Computed values

With MACE-MPA-0+D3(BJ) (machine-learned potential), we obtain for SnSiO4 in Imm2, no. 44 a unit cell volume of 492.2 Å³ and a number of atoms in the cell of 24.
Calculations on α-MoB2 in P6/mmm, no. 191 with DFT (PBEsol) yield a unit cell volume (3 atoms) of 25.87 Å³ and a volume per atom of 8.624 Å³.
With MACE-MPA-0 (machine-learned potential), we obtain for AlBiO4 in P3121, no. 152 a unit cell volume of 291.1 Å³ and a number of atoms in the cell of 18.
Calculations on YbHg2 in P6/mmm, no. 191 with DFT (r2SCAN) yield a unit cell volume (3 atoms) of 72.90 Å³ and a volume per atom of 24.30 Å³.